Calculated properties

InAu2Sb3 (indium gold antimonide) [Imm2]; PBEsol; volume of the unit cell (Z = 2): 327.9 Å³